Calculated properties

Formula; Symmetry; Functional; Result
Fm-3m PbS(111) on P-3m1 La2O2S(0001); -; r2SCAN+rVV10; "separation work 0.38 J m⁻²; shortest nearest-neighbour distance across the interface 3.14 Å; interface dipole barrier 0.04 eV"
tetragonal InPd₂O₄; I4₁/a, No. 88; r²SCAN; "lightness in the CIE L*a*b* color space 54; a* coordinate in CIELAB color space 1; yellowness (b*) -7; CIELAB chroma 7"